Calculated properties

r2SCAN run on InPd8Sr3 in #160 finished: principal component of the electric field gradient at the indium site = -0.63 ×10²¹ V/m², asymmetry parameter η of the In EFG tensor = 0.00, absolute value of eQV_zz/h at the indium nucleus = 11.8 MHz, frequency of the uppermost In NQR line = 1.97 MHz
r²SCAN+rVV10 run on AsBa2BiZn in #36 finished: principal component of the electric field gradient at the zinc site = -3.46 ×10²¹ V/m², asymmetry parameter η of the Zn EFG tensor = 0.51, absolute value of eQV_zz/h at the zinc nucleus = 10.2 MHz, frequency of the uppermost Zn NQR line = 2.93 MHz, principal component of the electric field gradient at the bismuth site = -61.0 ×10²¹ V/m², asymmetry parameter η of the Bi EFG tensor = 0.55
r2SCAN run on Ni4TiZn3 in #51 finished: principal component of the electric field gradient at the titanium site = -0.71 ×10²¹ V/m², asymmetry parameter η of the Ti EFG tensor = 0.01, absolute value of eQV_zz/h at the titanium nucleus = 4.26 MHz, frequency of the uppermost Ti NQR line = 0.913 MHz
r2SCAN run on Pd8Sn2Sb in C2/m finished: principal component of the electric field gradient at the tin site = 8.45 ×10²¹ V/m², asymmetry parameter η of the Sn EFG tensor = 0.73, principal component of the electric field gradient at the antimony site = -9.48 ×10²¹ V/m², asymmetry parameter η of the Sb EFG tensor = 0.29, absolute value of eQV_zz/h at the antimony nucleus = 124 MHz, frequency of the uppermost Sb NQR line = 36.7 MHz
r2SCAN run on Cu2Zn10Zr in #69 finished: principal component of the electric field gradient at the zirconium site = -2.51 ×10²¹ V/m², asymmetry parameter η of the Zr EFG tensor = 0.33, absolute value of eQV_zz/h at the zirconium nucleus = 10.7 MHz, frequency of the uppermost Zr NQR line = 3.14 MHz, principal component of the electric field gradient at the copper site = 1.59 ×10²¹ V/m², asymmetry parameter η of the Cu EFG tensor = 0.83
r²SCAN+rVV10 run on Sr6PtAs2N in P21/c finished: principal component of the electric field gradient at the arsenic site = -4.08 ×10²¹ V/m², asymmetry parameter η of the As EFG tensor = 0.91, absolute value of eQV_zz/h at the arsenic nucleus = 30.7 MHz, frequency of the uppermost As NQR line = 17.3 MHz, principal component of the electric field gradient at the nitrogen site = -1.39 ×10²¹ V/m², asymmetry parameter η of the N EFG tensor = 0.85
r2SCAN run on rhombohedral Nb2O6Pb in #160 finished: principal component of the electric field gradient at the niobium site = 4.00 ×10²¹ V/m², asymmetry parameter η of the Nb EFG tensor = 0.74, absolute value of eQV_zz/h at the niobium nucleus = 31.0 MHz, frequency of the uppermost Nb NQR line = 4.93 MHz
r2SCAN run on YZr2Ti2 in P4/mbm finished: principal component of the electric field gradient at the titanium site = 0.97 ×10²¹ V/m², asymmetry parameter η of the Ti EFG tensor = 0.64, absolute value of eQV_zz/h at the titanium nucleus = 5.79 MHz, frequency of the uppermost Ti NQR line = 1.19 MHz
r2SCAN run on La2Zn6In in P-3m1 finished: principal component of the electric field gradient at the lanthanum site = -2.67 ×10²¹ V/m², asymmetry parameter η of the La EFG tensor = 0.00, absolute value of eQV_zz/h at the lanthanum nucleus = 13.3 MHz, frequency of the uppermost La NQR line = 2.85 MHz, principal component of the electric field gradient at the zinc site = 2.33 ×10²¹ V/m², asymmetry parameter η of the Zn EFG tensor = 0.71
r²SCAN+U run on calcite-type CMnO3 finished: principal component of the electric field gradient at the manganese site = -1.33 ×10²¹ V/m², asymmetry parameter η of the Mn EFG tensor = 0.00, absolute value of eQV_zz/h at the manganese nucleus = 10.6 MHz, frequency of the uppermost Mn NQR line = 3.18 MHz, principal component of the electric field gradient at the carbon site = 2.90 ×10²¹ V/m², asymmetry parameter η of the C EFG tensor = 0.00
r2SCAN run on K3O4Sb in #13 finished: principal component of the electric field gradient at the antimony site = 10.5 ×10²¹ V/m², asymmetry parameter η of the Sb EFG tensor = 0.32, absolute value of eQV_zz/h at the antimony nucleus = 138 MHz, frequency of the uppermost Sb NQR line = 40.6 MHz
r²SCAN+rVV10 run on AsBiIn2 in #122 finished: principal component of the electric field gradient at the indium site = -2.81 ×10²¹ V/m², asymmetry parameter η of the In EFG tensor = 0.82, absolute value of eQV_zz/h at the indium nucleus = 52.5 MHz, frequency of the uppermost In NQR line = 8.26 MHz, asymmetry parameter η of the Bi EFG tensor = 0.00
r2SCAN run on NaSe2V in #166 finished: principal component of the electric field gradient at the sodium site = -0.31 ×10²¹ V/m², asymmetry parameter η of the Na EFG tensor = 0.48, absolute value of eQV_zz/h at the sodium nucleus = 0.773 MHz, frequency of the uppermost Na NQR line = 0.401 MHz, principal component of the electric field gradient at the vanadium site = -6.16 ×10²¹ V/m², asymmetry parameter η of the V EFG tensor = 0.28
r²SCAN+rVV10 run on RbAgZrSe2S in P21/m finished: principal component of the electric field gradient at the zirconium site = -4.43 ×10²¹ V/m², asymmetry parameter η of the Zr EFG tensor = 0.65, absolute value of eQV_zz/h at the zirconium nucleus = 18.9 MHz, frequency of the uppermost Zr NQR line = 5.29 MHz, principal component of the electric field gradient at the sulfur site = -1.90 ×10²¹ V/m², asymmetry parameter η of the S EFG tensor = 0.54
r²SCAN+rVV10 run on AcNa3S3 in #148 finished: principal component of the electric field gradient at the sodium site = -0.70 ×10²¹ V/m², asymmetry parameter η of the Na EFG tensor = 0.34, absolute value of eQV_zz/h at the sodium nucleus = 1.76 MHz, frequency of the uppermost Na NQR line = 0.897 MHz, principal component of the electric field gradient at the actinium site = -0.168 ×10²¹ V/m², asymmetry parameter η of the Ac EFG tensor = 0.00
r2SCAN run on Sr2AcBiO6 in P21/c finished: principal component of the electric field gradient at the strontium site = -6.37 ×10²¹ V/m², asymmetry parameter η of the Sr EFG tensor = 0.54, absolute value of eQV_zz/h at the strontium nucleus = 47.0 MHz, frequency of the uppermost Sr NQR line = 7.64 MHz, principal component of the electric field gradient at the bismuth site = 5.34 ×10²¹ V/m², asymmetry parameter η of the Bi EFG tensor = 0.94